Simulation summary

## MgIrCu2 (space group P4/mmm)
SCAN results
cell volume V: 51.68 Å³
number of formula units Z: 1

## Sn2ZrTiO6 (space group P4mm)
LDA+U results
remark: doubtful: it relaxed to a cell whose proportions differ from the given one's by over 8%
cell volume V (10 atoms): 130.1 Å³

## M'-yttrium tantalate
PW91 results
cell volume V: 150.4 Å³
number of atoms in the cell: 12
volume per atom: 12.53 Å³

## MoCo3Si4 (space group R3)
PBEsol results
cell volume V (hexagonal axes): 281.0 Å³
number of atoms in the cell: 24
volume per atom: 11.71 Å³